DFT results

* LaMgCu2Ga2 (P-3m1): DFT (r2SCAN) Bader partial charge averaged over La sites 1.48 e, Bader partial charge averaged over Mg sites 1.58 e, Bader partial charge averaged over Cu sites -0.83 e, Bader partial charge averaged over Ga sites -0.70 e
* AcGa(PO4)2 (P-3): DFT (r2SCAN) Bader partial charge averaged over Ga sites 2.14 e, Bader partial charge averaged over Ac sites 2.42 e, Bader partial charge averaged over P sites 3.88 e, Bader partial charge averaged over O sites -1.54 e